| formula | space group | system | measured | method | result |
|---|---|---|---|---|---|
| rhombohedral Ag3CuBr8 | R-3m | at a pressure of 1 GPa | - | PBEsol+DMFT | electronic specific-heat coefficient γ 12.80 mJ/(mol K²) |
| cubic K5Pb24 | I-43m | - | - | r2SCAN | energy above the ground-state hull 0.0 meV/atom; cohesive energy per atom 2.64 eV atom⁻¹; D(EF) 0.21 per eV per atom; bare electronic specific heat coefficient γ 14.5 mJ/(mol K²); ρ_calc 8.89 g cm⁻³; formation energy with SOC -0.182 eV atom⁻¹ |
| orthorhombic MnFe6Al5 | Cmmm | - | - | PBEsol+DMFT | electronic specific-heat coefficient γ 123.1 mJ/(mol K²) |
| Sr2NiI | P21/m | on the lattice of Sr2PtI | - | PBEsol+DMFT | electronic specific-heat coefficient γ 3.736 mJ/(mol K²) |
| trigonal ZrCu2P2 | P-3m1 | - | - | r2SCAN | energy above the ground-state hull 0.0 meV/atom; cohesive energy per atom 4.83 eV atom⁻¹; D(EF) 0.11 per eV per atom; bare electronic specific heat coefficient γ 1.35 mJ/(mol K²); ρ_calc 6.04 g cm⁻³ |
| tetragonal BaAgAlSn2 | I-4m2 | - | - | r2SCAN | energy above the ground-state hull 43 meV/atom; cohesive energy per atom 3.40 eV atom⁻¹; D(EF) 0.22 per eV per atom; bare electronic specific heat coefficient γ 2.60 mJ/(mol K²); ρ_calc 6.24 g cm⁻³; formation energy with SOC -0.392 eV atom⁻¹ |
| SmCo2P2 | I4/mmm | +1.6% uniaxial strain along [001], other dimensions held | - | PBEsol+DMFT | electronic specific-heat coefficient γ 37.185 mJ/(mol K²) |
| La4N | Pm-3m | - | - | r2SCAN+rVV10 | energy above the ground-state hull 79 meV/atom; cohesive energy per atom 4.91 eV atom⁻¹; D(EF) 0.83 per eV per atom; bare electronic specific heat coefficient γ 9.85 mJ/(mol K²); ρ_calc 6.65 g cm⁻³ |
| orthorhombic Mn2CoSb | Imm2 | - | - | r2SCAN | energy above the ground-state hull 215 meV/atom; cohesive energy per atom 3.43 eV atom⁻¹; D(EF) 0.57 per eV per atom; bare electronic specific heat coefficient γ 5.40 mJ/(mol K²); ρ_calc 7.96 g cm⁻³; formation energy with SOC 0.002 eV atom⁻¹ |
| tetragonal Y2TaPd9 | P4/mmm | - | - | r2SCAN | energy above the ground-state hull 0.0 meV/atom; cohesive energy per atom 5.19 eV atom⁻¹; D(EF) 0.13 per eV per atom; bare electronic specific heat coefficient γ 3.7 mJ/(mol K²); ρ_calc 11.07 g cm⁻³; formation energy with SOC -0.762 eV atom⁻¹ |
| tetragonal Ca2Rh4CuAs3 | P-4m2 | - | - | r2SCAN | energy above the ground-state hull 35 meV/atom; cohesive energy per atom 4.61 eV atom⁻¹; D(EF) 0.58 per eV per atom; bare electronic specific heat coefficient γ 13.6 mJ/(mol K²); ρ_calc 7.45 g cm⁻³ |
| rhombohedral Sc4PdAu2Ga | R-3m | - | - | r2SCAN | energy above the ground-state hull 10 meV/atom; cohesive energy per atom 4.55 eV atom⁻¹; D(EF) 0.61 per eV per atom; bare electronic specific heat coefficient γ 11.44 mJ/(mol K²); ρ_calc 8.24 g cm⁻³; formation energy with SOC -0.837 eV atom⁻¹ |
| orthorhombic Ta6V3Ni3C2 | Imm2 | - | - | r2SCAN | energy above the ground-state hull 0.0 meV/atom; cohesive energy per atom 6.93 eV atom⁻¹; D(EF) 0.71 per eV per atom; bare electronic specific heat coefficient γ 23.5 mJ/(mol K²); ρ_calc 12.65 g cm⁻³; formation energy with SOC -0.442 eV atom⁻¹ |
| Hf4NbS8Te2 | P3m1 | +1% uniaxial strain along [11-20] | - | PBEsol+DMFT | electronic specific-heat coefficient γ 12.69 mJ/(mol K²) |
| monoclinic NiV2S4 | C2/m | - | - | PBEsol+DMFT at 600 K with a fixed double counting | proportion of states on the magnetic ions at the poorer edge of the DMFT band gap, defined as 0 if the gap is absent or set by a broad band 0.00 %; electronic heat capacity coefficient by DMFT 42.7 mJ/(mol K²) |
| monoclinic Mg2MoO4(SeO3) | P21 | - | - | r2SCAN | constant-volume heat capacity at 50 K 36 J/(mol K); constant-volume heat capacity at 100 K 88 J/(mol K); constant-volume heat capacity at 200 K 162 J/(mol K); constant-volume heat capacity at 298 K 201 J/(mol K); constant-volume heat capacity at 600 K 249 J/(mol K); constant-volume heat capacity at 1000 K 264 J/(mol K) |
| rock-salt TiC | Fm-3m | spin-orbit: if heavy | Sommerfeld coefficient = 0.51 mJ/(mol K²) (B1 (NaCl type)) | r2SCAN with the coupling to phonons | electronic heat capacity coefficient calculated with r2SCAN, after any correction for spin-orbit interaction 0.71 mJ/(mol K²) |
| Hf3TiO8 | P-1 | - | - | r2SCAN | constant-volume heat capacity at 50 K 30 J/(mol K); constant-volume heat capacity at 100 K 85 J/(mol K); constant-volume heat capacity at 200 K 174 J/(mol K); constant-volume heat capacity at 298 K 223 J/(mol K); constant-volume heat capacity at 600 K 276 J/(mol K); constant-volume heat capacity at 1000 K 290 J/(mol K) |
| β-MoGe2 | I4/mmm | - | - | PBEsol+DMFT | electronic specific-heat coefficient γ 1.323 mJ/(mol K²) |
| Mg3In3Sn | P63/m | - | - | r2SCAN | energy above the ground-state hull 142 meV/atom; cohesive energy per atom 2.24 eV atom⁻¹; D(EF) 0.45 per eV per atom; bare electronic specific heat coefficient γ 7.35 mJ/(mol K²); ρ_calc 5.25 g cm⁻³; formation energy with SOC -0.018 eV atom⁻¹ |
| CaPtF6 | R-3 | - | - | r2SCAN | constant-volume heat capacity at 50 K 40.8 J/(mol K); constant-volume heat capacity at 100 K 85.6 J/(mol K); constant-volume heat capacity at 200 K 138.4 J/(mol K); constant-volume heat capacity at 298 K 164.0 J/(mol K); constant-volume heat capacity at 600 K 188.8 J/(mol K); constant-volume heat capacity at 1000 K 195.2 J/(mol K) |
| orthorhombic NaCePd2In4 | Amm2 | - | - | r2SCAN | energy above the ground-state hull 0.0 meV/atom; cohesive energy per atom 3.45 eV atom⁻¹; D(EF) 0.40 per eV per atom; bare electronic specific heat coefficient γ 7.52 mJ/(mol K²); ρ_calc 7.64 g cm⁻³ |
| monoclinic BaCu2O4 | C2/m | - | - | r2SCAN+U, quasi-harmonic to first order, at constant pressure, with the electrons' part, if any | heat capacity at constant pressure at 300 K (r2SCAN+U) 136.5 J/(mol K) |
| tetragonal Ti3MnRh2 | P4/mmm | - | - | r2SCAN | energy above the ground-state hull 17 meV/atom; cohesive energy per atom 5.34 eV atom⁻¹; D(EF) 0.63 per eV per atom; bare electronic specific heat coefficient γ 8.94 mJ/(mol K²); ρ_calc 7.94 g cm⁻³ |
| monoclinic LaAgGa | C2/m | - | - | r2SCAN | energy above the ground-state hull 31 meV/atom; cohesive energy per atom 3.75 eV atom⁻¹; D(EF) 0.56 per eV per atom; bare electronic specific heat coefficient γ 3.96 mJ/(mol K²); ρ_calc 7.32 g cm⁻³ |
| cubic NbFeSn | F-43m | - | - | r2SCAN, harmonic, at constant volume | Cv (r2SCAN, harmonic, T = 298 K) 69.9 J/(mol K) |
| orthorhombic CsSnF3 (cesium tin fluoride) | Pnma | - | - | r2SCAN | phonon contribution to the entropy (T = 50 K) 37.5 J/(mol K); phonon contribution to the entropy (T = 100 K) 84.0 J/(mol K); phonon contribution to the entropy (T = 200 K) 150.0 J/(mol K); phonon contribution to the entropy (T = 298 K) 194.5 J/(mol K); phonon contribution to the entropy (T = 600 K) 278.0 J/(mol K); phonon contribution to the entropy (T = 1000 K) 341.0 J/(mol K) |
| SrMnPdGe2 | I-4m2 | - | - | r2SCAN | energy above the ground-state hull 1 meV/atom; cohesive energy per atom 4.00 eV atom⁻¹; D(EF) 0.33 per eV per atom; bare electronic specific heat coefficient γ 3.95 mJ/(mol K²); ρ_calc 6.61 g cm⁻³ |
| rhombohedral SrLa2Rh9 | R-3m | - | - | r2SCAN | energy above the ground-state hull 11 meV/atom; cohesive energy per atom 5.31 eV atom⁻¹; D(EF) 1.00 per eV per atom; bare electronic specific heat coefficient γ 28.3 mJ/(mol K²); ρ_calc 9.87 g cm⁻³ |
| monoclinic Y6InGe2Se3 | C2/m | - | - | r2SCAN+rVV10 | energy above the ground-state hull 95 meV/atom; cohesive energy per atom 5.24 eV atom⁻¹; D(EF) 0.34 per eV per atom; bare electronic specific heat coefficient γ 9.6 mJ/(mol K²); ρ_calc 5.64 g cm⁻³ |
| Sr2CaPd9 | R-3m | - | - | r2SCAN | energy above the ground-state hull 28 meV/atom; cohesive energy per atom 4.08 eV atom⁻¹; D(EF) 0.81 per eV per atom; bare electronic specific heat coefficient γ 22.8 mJ/(mol K²); ρ_calc 8.54 g cm⁻³ |
| rhombohedral Mg2RhAl3 | R-3m | - | - | PBEsol+DMFT | electronic specific-heat coefficient γ 4.134 mJ/(mol K²) |